DFT results

Crystal	Symmetry	Functional	Result
Sc5NCl8	C2/m	DFT (r2SCAN)	Fermi-level DOS projected onto Sc 3d orbitals (per eV per Sc atom) 0.69; Fermi-level DOS projected onto N 2p orbitals (per eV per N atom) 0.033; Fermi-level DOS projected onto Cl 3p orbitals (per eV per Cl atom) 0.032
Au2PdY	Fmmm	DFT (r2SCAN)	Fermi-level DOS projected onto Y 4d orbitals (per eV per Y atom) 0.51; Fermi-level DOS projected onto Pd 4d orbitals (per eV per Pd atom) 0.13; Fermi-level DOS projected onto Au 5d orbitals (per eV per Au atom) 0.056
Zn2Y3Si4	C2/m	DFT (r2SCAN)	Fermi-level DOS projected onto Y 4d orbitals (per eV per Y atom) 0.51; Fermi-level DOS projected onto Zn 3d orbitals (per eV per Zn atom) 0.009; Fermi-level DOS projected onto Si 3p orbitals (per eV per Si atom) 0.092
La6As5Se	C2/m	r²SCAN+rVV10	Fermi-level DOS projected onto La 5d orbitals (per eV per La atom) 0.32; Fermi-level DOS projected onto La 4f orbitals (per eV per La atom) 0.038; Fermi-level DOS projected onto As 4s orbitals (per eV per As atom) 0.001; Fermi-level DOS projected onto As 4p orbitals (per eV per As atom) 0.054; Fermi-level DOS projected onto Se 4p orbitals (per eV per Se atom) 0.031
Cu3SrS3	R-3	DFT (r2SCAN)	Fermi-level DOS projected onto Sr 4d orbitals (per eV per Sr atom) 0.11; Fermi-level DOS projected onto Cu 3d orbitals (per eV per Cu atom) 0.65; Fermi-level DOS projected onto S 3p orbitals (per eV per S atom) 0.64
La2Mn3Si5	P-1	DFT (r2SCAN)	Fermi-level DOS projected onto La 5d orbitals (per eV per La atom) 0.52; Fermi-level DOS projected onto La 4f orbitals (per eV per La atom) 0.084; Fermi-level DOS projected onto Mn 3d orbitals (per eV per Mn atom) 0.74; Fermi-level DOS projected onto Si 3p orbitals (per eV per Si atom) 0.19
Ti5Si2As	I4/mcm	DFT (r2SCAN)	Fermi-level DOS projected onto Ti 3d orbitals (per eV per Ti atom) 1.17; Fermi-level DOS projected onto Si 3p orbitals (per eV per Si atom) 0.14; Fermi-level DOS projected onto As 4s orbitals (per eV per As atom) 0.012; Fermi-level DOS projected onto As 4p orbitals (per eV per As atom) 0.060
Zr4RuZn3	P4/mmm	DFT (r2SCAN)	Fermi-level DOS projected onto Zr 4d orbitals (per eV per Zr atom) 0.44; Fermi-level DOS projected onto Ru 4d orbitals (per eV per Ru atom) 0.26; Fermi-level DOS projected onto Zn 3d orbitals (per eV per Zn atom) 0.006
Au2PdFe	P4/mmm	DFT (r2SCAN)	Fermi-level DOS projected onto Fe 3d orbitals (per eV per Fe atom) 0.71; Fermi-level DOS projected onto Pd 4d orbitals (per eV per Pd atom) 0.29; Fermi-level DOS projected onto Au 5d orbitals (per eV per Au atom) 0.10
Cs3AgCd2F9	P-3m1	DFT (r2SCAN)	Fermi-level DOS projected onto Ag 4d orbitals (per eV per Ag atom) 1.59; Fermi-level DOS projected onto Cd 4d orbitals (per eV per Cd atom) 0.038; Fermi-level DOS projected onto F 2p orbitals (per eV per F atom) 0.13
Nb2VSn	P42/mmc	DFT (r2SCAN)	Fermi-level DOS projected onto Nb 4d orbitals (per eV per Nb atom) 1.56; Fermi-level DOS projected onto V 3d orbitals (per eV per V atom) 1.51; Fermi-level DOS projected onto Sn 5s orbitals (per eV per Sn atom) 0.024; Fermi-level DOS projected onto Sn 5p orbitals (per eV per Sn atom) 0.23
Rh3GaO6	P2/m	DFT (r2SCAN)	Fermi-level DOS projected onto Ga 4s orbitals (per eV per Ga atom) 0.024; Fermi-level DOS projected onto Ga 4p orbitals (per eV per Ga atom) 0.019; Fermi-level DOS projected onto Rh 4d orbitals (per eV per Rh atom) 0.40; Fermi-level DOS projected onto O 2p orbitals (per eV per O atom) 0.10
Pt3Ru	P4/mmm	DFT (r2SCAN)	Fermi-level DOS projected onto Ru 4d orbitals (per eV per Ru atom) 1.82; Fermi-level DOS projected onto Pt 5d orbitals (per eV per Pt atom) 0.89
Ga2Nb3	P4/mbm	DFT (r2SCAN)	Fermi-level DOS projected onto Nb 4d orbitals (per eV per Nb atom) 0.52; Fermi-level DOS projected onto Ga 4s orbitals (per eV per Ga atom) 0.004; Fermi-level DOS projected onto Ga 4p orbitals (per eV per Ga atom) 0.080
GaPt12Hf3	P4/mmm	DFT (r2SCAN)	Fermi-level DOS projected onto Hf 5d orbitals (per eV per Hf atom) 0.052; Fermi-level DOS projected onto Pt 5d orbitals (per eV per Pt atom) 0.34; Fermi-level DOS projected onto Ga 4s orbitals (per eV per Ga atom) 0.015; Fermi-level DOS projected onto Ga 4p orbitals (per eV per Ga atom) 0.063
TiZr4SiSb2	I4/mcm	DFT (r2SCAN)	Fermi-level DOS projected onto Zr 4d orbitals (per eV per Zr atom) 0.85; Fermi-level DOS projected onto Ti 3d orbitals (per eV per Ti atom) 1.33; Fermi-level DOS projected onto Si 3p orbitals (per eV per Si atom) 0.075; Fermi-level DOS projected onto Sb 5s orbitals (per eV per Sb atom) 0.011; Fermi-level DOS projected onto Sb 5p orbitals (per eV per Sb atom) 0.079